Simulation summary

With RPBE, we obtain for a rhombohedral CoBe₇Al₄(101̄1) slab (R3̄m, No. 166) a Cl adsorption energy (RPBE) of -1.44 eV, an E_ads of OH (RPBE) of -1.57 eV and a Cl adsorption energy minus OH adsorption energy (RPBE) of 0.14 eV.